Calculated properties

r²SCAN run on double perovskite Ba₂MgMoO₆ finished: unit cell volume (40 atoms) = 530.4 Å³
r²SCAN run on monoclinic FeTaO₄ (Cm) finished: cell volume (Z = 6) = 455.4 Å³, volume per atom = 12.65 Å³